## Sn3CdO4 [R-3m]
DFT-r2SCAN results
crystallographic density Dx: 7.097 g/cm³
mean nearest-neighbour (NN) spacing: 2.474 Å
unit-cell parameter a: 3.506 Å
lattice parameter c: 70.25 Å
⟨d⟩ from the Sn site to its 6 NNs: 2.530 Å

## orthorhombic ZnIr₃Ca₃ [Cmcm, orthorhombic], (001)-oriented surface, terminated by a half-occupied layer of Zn over Ir
DFT-r2SCAN results
tensile surface stress τ averaged over in-plane directions: 1.1 N/m

## tetragonal InCuAu₂ [P4/mmm, tetragonal]
r²SCAN+SOC results
remark: doubtful: it includes the strain energy of another functional's geometry
total energy with respect to the Pmmn structure: 33.14 meV atom⁻¹

## monoclinic W₃Pa₂Si₄ [P2₁/c, monoclinic]
DFT-r2SCAN results
formation energy from the elements: -0.4 eV/atom

## macedonite (TiPbO₃), Cr interstitial, at the defect's most favorable μ limit
r²SCAN with HSE06 band edges results
remark: further charges may be stable
defect formation energy E^f for a mid-gap Fermi level: 1.87 eV

## orthorhombic Cu₃BiSe₄ [Pmn2₁, orthorhombic], 300 K
DFT-r2SCAN results
heat-carrier mean free path (median): 12 nm
median vg (heat carriers): 1.4 km s⁻¹
median τ of heat-carrying phonons: 12 ps

## Ti10B5CSi4 [Pm]
DFT (LDA) results
remark: doubtful: it includes the strain energy of another functional's geometry
formation energy from the elements: -0.6 eV/atom

## Pb2SnO4 [P42/mbc]
DFT-HSE06 results
formation energy from the elements: -1.4 eV/atom

## orthorhombic Au₃Ca [Pmmn, orthorhombic]
DFT-r2SCAN results
mean Bader effective charge QB of Ca: 1.42 e
mean Bader effective charge QB of Au: -0.47 e

## GeVO(PO4) [P-1]
r²SCAN+U results
occupation n_4s per Ge atom: 1.6
Ge 4s-band center vs. VBM (occupied states): -5.14 eV
occupation n_4p per Ge atom: 1.2
Ge 4p-band center vs. VBM (occupied states): -4.16 eV
occupation n_3d per V atom: 3.1
V 3d-band center vs. VBM (occupied states): -2.36 eV

## monoclinic ScMnO₃ [Cm, monoclinic]
DFT-r2SCAN results
formation energy from the elements: -3.0 eV/atom

## tetragonal Sn₂Co [I4/mcm, tetragonal], uniaxial strain ε = +2.4% along [100]
PET-OMat-S (machine-learned potential) results
lowest optical phonon frequency at Γ (imaginary shown as negative): 95.19 1/cm